Computed values

With PBE, we obtain for Pb2YTaS6 in C2/m, No. 12 a unit cell volume (Z = 2) of 493.1 Å³ and a volume per atom of 24.65 Å³. Calculations on CoFe4 in Fmmm with PET-OMat-S (machine-learned potential) yield a volume of the unit cell of 229.0 Å³ and a number of formula units Z of 4. Calculations on NiCu3In2 in P-3m1, No. 164 with SCAN+rVV10 yield a volume of the conventional unit cell (Z = 1) of 84.34 Å³. Calculations on Nb5C4N in I4/m with r²SCAN yield a unit-cell volume (20 atoms) of 223.4 Å³.